{"compound": "ZrMo2O8 (zirconium molybdenum oxide)", "system": "isolated sheet, biaxially strained in plane by +0.5%", "method": "HSE06@PBE", "calculated band gap [eV]": 5.09}
{"compound": "CrThO4", "space_group": "I41/amd", "system": "double counting: following, kelvin: 600", "method": "PBEsol+DMFT at 600 K, paramagnetic", "gap of the paramagnet by DMFT [eV]": 1.2, "paramagnet's largest lasting local moment along one axis by DMFT [μB]": 1.9, "largest instantaneous local moment along one axis by DMFT [μB]": 2.23}